First-principles data

| Crystal | Symmetry | Functional | Result |
|---|---|---|---|
| monoclinic Ta2TiN3 | Cm, No. 8 | PBEsol | longitudinal wave velocity of the polycrystalline aggregate 7.176 km/s; S-wave velocity of the polycrystalline material 4.278 km/s; Θ_D (elastic) 648.6 K |
| cubic TiFeCuAl | F-43m, No. 216 | HSE06 | theoretical band gap E_g 0.00 eV |